Computed values

Ca2ZrTiO6 (space group #123); GGA-PBEsol; calculated smallest direct gap 1.914 eV
Pb4MgS5 (space group #166); optB86b-vdW; calculated smallest direct gap 0.618 eV
Ag2BiPO6 (space group #12), fixed Ag2VPO6 cell; vdW-DF-cx; calculated smallest direct gap 0.527 eV
wurtzite CdS (space group P63mc), +1% uniaxial strain along [11-20]; vdW-DF-C09; calculated smallest direct gap 1.206 eV; vs measured: unstrained CdS (P63mc): band gap 2.4 eV (bulk)